Computed values

gamma-CMo, -2% uniaxial strain along [1-100] | PBEsol+DMFT | Sommerfeld parameter γ 1.010 mJ/(mol K²) [experiment: unstrained CMo (phase not stated): Sommerfeld coefficient = 4.4 mJ/(mol K²) (nearly stoichiometric, composition closest to 1:1)]
Fe3Ga2, (10-11)-oriented film, about 8 Å thick, with Mo for the outermost Fe | PBEsol+DMFT | Sommerfeld parameter γ 47.150 mJ/(mol K²)
CoGaGe, (110) film, about 10 Å thick (on the ordered crystal's own axes) | PBEsol+DMFT | Sommerfeld parameter γ 6.051 mJ/(mol K²)
AlCo3IrTi3 (C2221) | PBEsol+DMFT | Sommerfeld parameter γ 39.104 mJ/(mol K²)